| Compound | Space group | System | Method | Result |
|---|---|---|---|---|
| Ca$_{2}$TeO$_{5}$ | C2/c, monoclinic | - | r2SCAN | energy above hull (E$_{hull}$) 40 meV atom⁻¹; cohesive energy per atom 4.92 eV/atom; calculated density 4.67 g/cm^3; ΔH$_{f}$ (incl. SOC) -2.330 eV/atom |
| MgCd3Te4 | I-42m | Te on Cd's site, site 4d at 0 0.5 0.25, in the growth that favours it most | r²SCAN+rVV10 with HSE06 band edges | midgap formation energy 1.64 eV |